Simulation summary

Task: estimate the DFT-PBEsol result for a Bi substitutional on Pt (site 2 of 2) in Pt2Ta2ZrSe10 (P3m1, no. 156) (1 in 6).
Answer: electronic density of states near the Fermi level (within about 0.4 eV) 0.366 states/eV per atom

Q: What does r²SCAN+D3(BJ)-ATM+SOC give for C4N5Se3 (P-1, no. 2)?
A: The electronic density of states near the Fermi level (within about 0.4 eV) is 0.186 states/eV per atom.